According to PBEsol, LiInB2C2 (Imm2, no. 44) has a volume of the unit cell (Z = 4) of 279.6 Å³.
According to r2SCAN, HfRh6Sb (P4/mmm, no. 123) has a volume of the unit cell (Z = 1) of 120.6 Å³.